DFT results

compound; space group; method; result
Cd7HgSe7Te; P3m1; DFT-r2SCAN; "volume of the unit cell 476.5 Å³; number of formula units Z 1"
Ta2WMo5; I4/mmm; PET-MAD-S 1.6 (machine-learned potential); "volume of the unit cell 260.2 Å³; number of formula units Z 2; volume per atom 16.26 Å³"
TlCaSBr; R3m; r2SCAN+rVV10; "volume of the unit cell (hexagonal axes) 347.4 Å³; number of atoms in the cell 12"
L10 VPt; -; DFT-r2SCAN; "volume of the unit cell 27.99 Å³; number of formula units Z 1"
AgAlSnTe4; I-4; DFT-PBEsol; "volume of the unit cell 447.4 Å³; number of formula units Z 2; volume per atom 31.95 Å³"
ScIrAl2; Cmcm; DFT-PBEsol; volume of the unit cell (Z = 4) 271.8 Å³
Ir2Co8Ni; C2/m; PET-OMat-S (machine-learned potential); volume of the unit cell (Z = 2) 255.4 Å³
Ba2RhPd; R3m; DFT-HSE06; volume of the unit cell (hexagonal axes, Z = 3) 457.8 Å³
wolframite InTaO4; -; DFT-r2SCAN; "volume of the unit cell 145.9 Å³; number of formula units Z 2"
In4NPAs2; Amm2; GFN1-xTB (tight binding); "volume of the unit cell (Z = 2) 391.9 Å³; volume per atom 24.49 Å³"
NbW4MoC6; P-6m2; DFT-PBEsol; "volume of the unit cell 125.0 Å³; number of atoms in the cell 12"
CsBi3Se5; Pnma; DFT-PBEsol; "volume of the unit cell 1155 Å³; number of atoms in the cell 36"